{"formula": "MgCoP4O12", "sg": "C2/c", "xc": "r2SCAN+U", "cell volume [Å³]": 852.5, "number of formula units Z": 4}
{"formula": "Li2CaI4", "sg": "C2/m", "xc": "DFT (PBEsol)", "unit cell volume [Å³]": 493.0, "number of formula units Z": 2}
{"formula": "TiTaGaC", "sg": "P-3m1", "xc": "GAM", "unit-cell volume [Å³]": 110.5, "number of formula units Z": 2}
{"formula": "ZrTaC2", "sg": "P4/mmm", "xc": "PET-MAD-S 1.6 (machine-learned potential)", "unit cell volume [Å³]": 48.08, "number of atoms in the cell": 4}
{"formula": "Ba3AcIr2O9", "sg": "P6_3/mmc", "xc": "r2SCAN meta-GGA", "unit cell volume [Å³]": 479.1, "number of atoms in the cell": 30}
{"formula": "Li3Hg3Nb2O4", "sg": "P-3m1", "xc": "r2SCAN meta-GGA", "cell volume (Z = 1) [Å³]": 156.7, "volume per atom [Å³]": 13.06}
{"formula": "YLuCl2F4", "sg": "I4/mmm", "xc": "DFT (PBEsol)", "volume of the unit cell (Z = 2) [Å³]": 380.3}
{"formula": "NaBiSTe", "sg": "R3m", "xc": "PET-OMAD-S (machine-learned potential)", "volume of the conventional unit cell (hexagonal axes, 12 atoms) [Å³]": 331.6}
{"formula": "CoPt2Ni", "sg": "P3m1", "xc": "PET-OMat-S (machine-learned potential)", "volume of the conventional unit cell [Å³]": 54.38, "number of formula units Z": 1, "volume per atom [Å³]": 13.60}
{"formula": "Hf6ZrNbN8", "sg": "C2", "xc": "r2SCAN meta-GGA", "unit cell volume [Å³]": 367.5, "number of atoms in the cell": 32, "volume per atom [Å³]": 11.48}
{"formula": "MgRuO3", "sg": "R-3", "xc": "PET-OMat-S (machine-learned potential)", "unit cell volume (hexagonal axes) [Å³]": 322.4, "number of atoms in the cell": 30, "volume per atom [Å³]": 10.75}
{"formula": "NaZnAsO4", "sg": "P6_3", "xc": "r2SCANh", "conventional cell volume (42 atoms) [Å³]": 570.4}
{"formula": "YNbO4", "sg": "I4_1/amd", "xc": "DFT (PBEsol)", "volume of the unit cell (Z = 4) [Å³]": 344.6}
{"formula": "CsBiO3", "sg": "Pm-3m", "xc": "DFT-LDA", "unit cell volume [Å³]": 81.41, "number of formula units Z": 1}
{"formula": "C13H17ClN2O", "sg": "P-1", "xc": "r2SCAN+rVV10", "cell volume V [Å³]": 604.5, "number of atoms in the cell": 68}
{"formula": "HfSnO4", "sg": "Pnc2", "xc": "r2SCAN meta-GGA", "unit cell volume (12 atoms) [Å³]": 144.3}